First-principles data

crystal, space group, method, result
Co₂TcO₆, P-31m, r²SCAN, V/N 9.0 Å³ per atom
SrBe₂P₂, P-3m1, r²SCAN, theoretical density 3.19 g/cm^3; energy relative to competing phases 39 meV per atom; E_coh 4.03 eV atom⁻¹